| Formula | Space group | Functional | Sulfur 3p band centre (filled states only, valence band top at zero) [eV] |
|---|---|---|---|
| Ag2HgGeTeS3 | Cm | r²SCAN+rVV10 | -3.52 |